Calculated properties

r2SCAN predicts that CoNi6Pt (space group P-6m2, hexagonal) has an energy above the ground-state hull of 63 meV/atom, an E_coh of 4.78 eV per atom, a total density of states (TDOS) at E_F of 1.49 per eV per atom, a Sommerfeld constant without mass enhancement of 28.16 mJ/(mol K²), a calculated density of 11.16 g/cm3 and a DFT+SOC formation energy of 0.009 eV per atom.
r2SCAN gives TiMnPd4 (space group C2/m) an energy above the ground-state hull of 88 meV/atom, an E_coh of 4.58 eV per atom, a total density of states (TDOS) at E_F of 0.47 per eV per atom, a Sommerfeld constant without mass enhancement of 6.66 mJ/(mol K²) and a calculated density of 9.79 g/cm3.
PBEsol predicts that MgCuP (space group P4/nmm, tetragonal) has a min. optical phonon freq. at Γ (imag. as negative) of 124.0 1/cm, a mean coefficient of linear thermal expansion at T = 300 K of 17.24 10⁻⁶/K, an in-plane (⊥ c) coefficient of linear thermal expansion at 300 K of 20.34 10⁻⁶/K, a linear thermal expansion coefficient parallel to the c axis at 300 K of 11.02 10⁻⁶/K, a Grüneisen parameter at 300 K of 2.024 and a molar heat capacity at constant pressure and 300 K of 70.77 J/(mol K).
r2SCAN predicts that Ba2Zn2Si (space group C2/m) has an energy above the ground-state hull of 49 meV/atom, an E_coh of 2.66 eV per atom, a total density of states (TDOS) at E_F of 0.55 per eV per atom, a Sommerfeld constant without mass enhancement of 6.50 mJ/(mol K²) and a calculated density of 4.72 g/cm3.